r²SCAN+rVV10 run on Pt4CuBi4 (space group P-6m2, no. 187) finished: net magnetic moment = 0.00 μB/formula unit
r2SCAN meta-GGA run on magnesium aluminium oxide (space group P21/m, no. 11) finished: net magnetic moment = 0.00 μB/formula unit